DFT results

When Sc3MgGa2 (P4/mmm) is calculated with r2SCAN meta-GGA, the single-crystal elastic constant C11 is 93.2 GPa, the single-crystal elastic constant C12 is 62.9 GPa, the single-crystal elastic constant C13 is 59.3 GPa, the single-crystal elastic constant C33 is 84.9 GPa, the single-crystal elastic constant C44 is 74.3 GPa and the single-crystal elastic constant C66 is 66.4 GPa.

We ran r2SCAN meta-GGA on La2BiO5 (C2) and found that its single-crystal elastic constant C11 is 186 GPa, its single-crystal elastic constant C12 is 58.5 GPa, its single-crystal elastic constant C13 is 56.8 GPa, its single-crystal elastic constant C22 is 129 GPa, its single-crystal elastic constant C23 is 57.1 GPa and its single-crystal elastic constant C33 is 197 GPa.

When Ca2PtGa2 (C2/m) is calculated with r2SCAN meta-GGA, the single-crystal elastic constant C44 is 33.4 GPa, the single-crystal elastic constant C55 is 27.8 GPa, the single-crystal elastic constant C66 is 26.6 GPa, the single-crystal elastic constant C15 is -2.6 GPa, the single-crystal elastic constant C25 is 5.9 GPa and the single-crystal elastic constant C35 is -2.8 GPa.

When C2H14B2N2 (P21/c) is calculated with r²SCAN+rVV10, the single-crystal elastic constant C46 is 0.5 GPa.

When CaMg11Al (C2/m) is calculated with r2SCAN meta-GGA, the single-crystal elastic constant C46 is -0.4 GPa.

We ran r2SCAN meta-GGA on Cu2AuGeS4 (I-42m) and found that its single-crystal elastic constant C11 is 104 GPa, its single-crystal elastic constant C12 is 75.9 GPa, its single-crystal elastic constant C13 is 72.2 GPa, its single-crystal elastic constant C33 is 101 GPa, its single-crystal elastic constant C44 is 33.7 GPa and its single-crystal elastic constant C66 is 44.4 GPa.

When Ag4AuGa3 (I4/mmm) is calculated with r2SCAN meta-GGA, the single-crystal elastic constant C11 is 108 GPa, the single-crystal elastic constant C12 is 96.9 GPa, the single-crystal elastic constant C13 is 80.3 GPa, the single-crystal elastic constant C33 is 117 GPa, the single-crystal elastic constant C44 is 9.2 GPa and the single-crystal elastic constant C66 is 40.3 GPa.

When LaIrSiN (P4/nmm) is calculated with r2SCAN meta-GGA, the single-crystal elastic constant C11 is 274 GPa, the single-crystal elastic constant C12 is 116 GPa, the single-crystal elastic constant C13 is 112 GPa, the single-crystal elastic constant C33 is 354 GPa, the single-crystal elastic constant C44 is 86.9 GPa and the single-crystal elastic constant C66 is 116 GPa.

We ran r2SCAN meta-GGA on TiSn9O20 (C2/m) and found that its single-crystal elastic constant C44 is 54.5 GPa, its single-crystal elastic constant C55 is 127 GPa, its single-crystal elastic constant C66 is 90.3 GPa, its single-crystal elastic constant C15 is 22.2 GPa, its single-crystal elastic constant C25 is 59.0 GPa and its single-crystal elastic constant C35 is -15.0 GPa.

We ran r2SCAN meta-GGA on BaBiO2I (Cmcm) and found that its single-crystal elastic constant C44 is 20.8 GPa, its single-crystal elastic constant C55 is 16.7 GPa and its single-crystal elastic constant C66 is 13.4 GPa.

We ran r2SCAN meta-GGA on Nb5Pd2 (I4/mmm) and found that its single-crystal elastic constant C11 is 237 GPa, its single-crystal elastic constant C12 is 180 GPa, its single-crystal elastic constant C13 is 145 GPa, its single-crystal elastic constant C33 is 261 GPa, its single-crystal elastic constant C44 is 37.1 GPa and its single-crystal elastic constant C66 is 59.0 GPa.

We ran r2SCAN meta-GGA on Sc4BSeS2 (I-4m2) and found that its single-crystal elastic constant C11 is 243 GPa, its single-crystal elastic constant C12 is 35.7 GPa, its single-crystal elastic constant C13 is 37.2 GPa, its single-crystal elastic constant C33 is 177 GPa, its single-crystal elastic constant C44 is 58.2 GPa and its single-crystal elastic constant C66 is 61.4 GPa.